KNaLaNbO5 (P4/nmm) by r2SCAN → rms displacement at 298 K (K, c) 0.214 Å, rms displacement at 298 K (K, perpendicular to c) 0.134 Å, rms displacement at 298 K (Na, c) 0.093 Å, rms displacement at 298 K (Na, perpendicular to c) 0.098 Å, rms displacement at 298 K (La, c) 0.085 Å, rms displacement at 298 K (La, perpendicular to c) 0.070 Å